Calculated properties

Ti6N (space group P-31m), (0001) surface plane, 3 Ti termination above N
functional: r2SCAN
mean tensile surface stress (τ_11 + τ_22)/2: 1.3 N/m

wurtzite InP (space group P6_3mc), (11-20) surface plane, InP termination above InP
functional: r2SCAN+rVV10
mean tensile surface stress (τ_11 + τ_22)/2: 0.4 N/m

Ti8Al4CO3 (space group P-3m1), (0001) surface plane, half a plane of O termination above Ti, Al, Ti, O, Ti, Al and Ti
functional: r2SCAN
mean tensile surface stress (τ_11 + τ_22)/2: -1.3 N/m

CsCl-type YIn, (1 1 1) surface plane, half a plane of In termination above Y
functional: r2SCAN
mean tensile surface stress (τ_11 + τ_22)/2: 1.2 N/m